Calculations on Sr2SbH (P4/nmm, #129) (T = 600 K) with r2SCAN+rVV10 yield a frequency at which the normalised accumulated lattice thermal conductivity reaches 50% of 65 1/cm and a frequency at which the normalised accumulated lattice thermal conductivity reaches 90% of 127 1/cm.

Calculations on chalcopyrite AlCuS2 (I-42d, #122) with r2SCAN meta-GGA yield a lowest q = 0 optical phonon frequency ν_opt (minus sign if imaginary) of 82.29 1/cm, an average κL at 300 K of 7.224 W/m-K, a κ_lat ⊥ c at 300 K of 7.101 W/m-K, a c-axis phonon thermal conductivity κph at T = 300 K of 7.472 W/m-K and an isotropic average of the lattice thermal conductivity tensor at 300 K in the absence of isotopic disorder of 7.251 W/m-K.

With HSE06 hybrid DFT, we obtain for the Hf3GeO8(100) surface (P-43m, #215) (top layer 2 O, then 2 Hf, from the bulk band edges) a surface electron affinity χ of 2.78 eV.

Calculations on a Cs-on-Ba substitution in RuTiBa2O6 (Cmmm, #65) (1/6 substitution) with DFT (PBEsol) (remark: doubtful: it relaxed to a cell whose proportions differ from the given one's by over 8%) yield a D(E) averaged from about 0.4 eV below to about 0.4 eV above EF of 0.331 states/eV per atom, a degree of spin polarisation around EF of 1.60 %, a cell spin magnetic moment of 0.885 Bohr magnetons and a highest spin magnetic moment among all atomic sites of 0.555 Bohr magnetons.

With r2SCAN+U, we obtain for NaTiSi2O6 (P-1) a theoretical minimum direct band gap of 1.94 eV.

With r2SCAN meta-GGA, we obtain for the amorphous ZrO2–Cu3W interface (remark: a learned potential made the glass; this method failed a lab check: effective work function on HfO₂) an EWF of 4.04 eV.

Calculations on MoVSSe3 (P3m1, #156) (cell parameters taken from NbMoSSe3) with HSE06+D3(BJ) (remark: doubtful) yield a theoretical energy gap of 0.29 eV.

With r2SCAN meta-GGA, we obtain for InCa6O8 (Fm-3m, #225) a perceptual lightness L* of 42, an a* of -12, a b* value of 11 and a chroma C* of 17.

Calculations on M2-phase VO2 with r2SCAN+U yield a modulus of rigidity (G) of 100 GPa and an E of 260 GPa.

With DFT-LDA, we obtain for HgCaBr2 (R-3m, #166) (remark: without LO-TO splitting) a maximum zone-center phonon frequency (no LO-TO splitting) of 258 1/cm.

With GFN1-xTB (tight binding), we obtain for wurtzite BP (P63mc) (+1.5% biaxial strain in the (10-10) plane, other dimensions held) an energy difference ΔE with respect to the unstrained lattice of 7.009 meV/atom and an average of the two in-plane principal stresses (tension taken as positive) of 6.037 GPa.

With r2SCAN meta-GGA, we obtain for InCo4Zr (F-43m, #216) a magnetic polarization J of 0.91 T and a spin polarisation P(EF) of -43 %.

With r2SCAN+U, we obtain for TiV3Sb2P6O24 (P1, #1) a 44 component of the elastic stiffness tensor in Voigt notation of 45.3 GPa, a 55 component of the elastic stiffness tensor in Voigt notation of 44.5 GPa, a 66 component of the elastic stiffness tensor in Voigt notation of 54.5 GPa, a 14 component of the elastic stiffness tensor in Voigt notation of -0.3 GPa, a 15 component of the elastic stiffness tensor in Voigt notation of -4.6 GPa and a 16 component of the elastic stiffness tensor in Voigt notation of 2.0 GPa.

Calculations on Al3Nb12Ta (Pmmm, #47) with r2SCAN meta-GGA yield a bare Drude plasma energy of 3.00 eV, a lowest unscreened intraband plasma energy over electric-field directions of 2.92 eV, a lowest plasmon energy of 19.99 eV, a localized surface plasmon resonance quality factor −ε1/ε2 at 633 nm of 0.21, a solar absorptivity of the opaque material of 34 % and a VLT (10 nm film) of 17 %.

With r2SCAN meta-GGA, we obtain for Sr2Pd3CuSn4 (P-4m2) an EFG tensor eigenvalue Vzz for Sr of 1.61 ×10²¹ V/m², a ηQ(Sr) of 0.29, a magnitude of CQ(Sr) of 11.9 MHz, a highest pure quadrupole resonance frequency of strontium of 1.97 MHz, an EFG tensor eigenvalue Vzz for Cu of 0.58 ×10²¹ V/m² and a ηQ(Cu) of 0.00.

With MACE-MPA-0 (machine-learned potential), we obtain for Zr6C2B (P-31m) a mean atomic volume of 17.7 Å3/atom.

Calculations on ZnCaSr2Ba (P4/mmm, #123) with r2SCAN meta-GGA yield a R(450 nm) of 53 %, a R(550 nm) of 52 %, a R(633 nm) of 57 % and a R(650 nm) of 59 %.

With rev-vdW-DF2, we obtain for W3Ni2 (C2/m) a D(E) averaged from about 0.2 eV below to about 0.2 eV above EF of 0.509 states/eV per atom.

Calculations on Al2Rb2P2O (C2/m, #12) with r2SCAN meta-GGA yield an effective electron mass in the b direction of 0.18 m_e, an effective electron mass along c* of 0.82 m_e and a me* along a of 1.7 m_e.

Calculations on GaPt2La (P63/mmc, #194) with r2SCAN meta-GGA yield a magnitude of CQ(Ga) of 35.3 MHz and a highest pure quadrupole resonance frequency of gallium of 17.6 MHz.

Calculations on In(101) on RuSi(110) (caesium chloride structure) with r2SCAN+rVV10 yield an interfacial cleavage energy of 1.68 J m⁻², an adhesion energy Wad (capped at twice the metal's surface energy) of 1.03 J m⁻², a contact angle of 0 deg and an equilibrium interfacial distance d0 of 2.46 Å.

With r2SCAN+SOC, we obtain for electron transport in CuYCaSe2S (Cmcm, #63) a thermopower at 900 K for a doping level of 1e+18 cm⁻³ of -598 uV/K, a thermopower at 900 K for a doping level of 1e+19 cm⁻³ of -402 uV/K, a thermopower at 900 K for a doping level of 1e+20 cm⁻³ of -212 uV/K and a thermopower at 900 K for a doping level of 1e+21 cm⁻³ of -70 uV/K.

With r2SCAN meta-GGA, we obtain for Cu3Pd9La (C2/m, #12) a closest Cu–Cu contact distance of 2.52 Å, a NN Pd–Cu separation of 2.52 Å and a NN La–Pd separation of 3.14 Å.

Calculations on VSe5 (Cmcm) with r2SCAN+rVV10 yield a volumetric mass density of 5.17 g/cm3.